Calculated properties

fully quasi-harmonic phonons in HSE06 (with r2SCAN's k-mesh correction) gives LaDyO3 [P3m1] a mean linear thermal expansivity at T = 300 K from fully quasi-harmonic HSE06 phonons of 13.3 ×10⁻⁶ K⁻¹.

fully quasi-harmonic phonons in HSE06 (with r2SCAN's k-mesh correction) predicts that tetragonal YCu4Zn8 [No. 139] has a mean linear thermal expansivity at T = 300 K from fully quasi-harmonic HSE06 phonons of 22.7 ×10⁻⁶ K⁻¹.

fully quasi-harmonic phonons in HSE06 (with r2SCAN's k-mesh correction) predicts that rhombohedral Zn3Al2Te6 [No. 146] has a mean linear thermal expansivity at T = 300 K from fully quasi-harmonic HSE06 phonons of 10.3 ×10⁻⁶ K⁻¹.